Calculated properties

- SrCaMgSi₂O₇ (space group P2₁): r²SCAN (remark: signs depend on the cell's orientation) EO coefficient r22 -1.00 pm/V, EO coefficient r43 -0.49 pm/V, EO coefficient r32 -0.43 pm/V, EO coefficient r12 -0.33 pm/V, EO coefficient r63 0.25 pm/V, EO coefficient r41 0.05 pm/V
- ordered Hg₀.₂Cd₀.₈S (space group R3m): r2SCAN and r2SCAN+rVV10 (remark: signs depend on the cell's orientation) EO coefficient r22 5.67 pm/V, EO coefficient r33 -4.69 pm/V, EO coefficient r13 3.16 pm/V, EO coefficient r51 3.09 pm/V
- AlTa(PO4)2(SO4) (space group Cc): r²SCAN (remark: signs depend on the cell's orientation) EO coefficient r11 -2.50 pm/V, EO coefficient r33 2.11 pm/V, EO coefficient r23 -1.73 pm/V, EO coefficient r13 -1.17 pm/V, EO coefficient r42 -1.15 pm/V, EO coefficient r21 1.03 pm/V
- AgInGeTe₄ (space group I-4): r2SCAN and r2SCAN+rVV10 (remark: signs depend on the cell's orientation) EO coefficient r41 -8.41 pm/V, EO coefficient r63 -7.78 pm/V, EO coefficient r51 5.52 pm/V, EO coefficient r13 4.36 pm/V
- ZnInAlTe₂Se₂ (space group P1): r2SCAN and r2SCAN+rVV10 (remark: signs depend on the cell's orientation) EO coefficient r13 0.51 pm/V, EO coefficient r21 0.45 pm/V, EO coefficient r62 0.36 pm/V, EO coefficient r33 -0.23 pm/V, EO coefficient r12 0.20 pm/V, EO coefficient r61 0.15 pm/V
- MoO₃ (space group R3c): r²SCAN (remark: signs depend on the cell's orientation) EO coefficient r51 -25.1 pm/V, EO coefficient r33 -21.5 pm/V, EO coefficient r22 -13.4 pm/V, EO coefficient r13 -11.5 pm/V
- MgCdTe2 (space group Cm): r2SCAN and r2SCAN+rVV10 (remark: signs depend on the cell's orientation) EO coefficient r11 3.97 pm/V, EO coefficient r42 -3.38 pm/V, EO coefficient r23 -3.31 pm/V, EO coefficient r31 -2.20 pm/V, EO coefficient r53 -2.11 pm/V, EO coefficient r21 -1.65 pm/V
- CaSn3S4 (space group Pm): r2SCAN and r2SCAN+rVV10 (remark: signs depend on the cell's orientation) EO coefficient r23 -2.98 pm/V, EO coefficient r31 -2.04 pm/V, EO coefficient r13 0.85 pm/V, EO coefficient r42 -0.07 pm/V